| compound | symmetry | method | dip position in the reflection spectrum [nm] | reflectance at the dip [%] |
|---|---|---|---|---|
| monoclinic Sr3Pt2Sn4 | C2/m, #12 | r2SCAN | 580 | 43 |
| orthorhombic Y2Ag2Ge3 | Cmcm, #63 | r2SCAN | 530 | 48 |
| orthorhombic Ca2Ni2Ga | Immm, #71 | r2SCAN | 440 | 45 |
| tetragonal Sc3TiCu2 | P4mm, #99 | r2SCAN | 390 | 35 |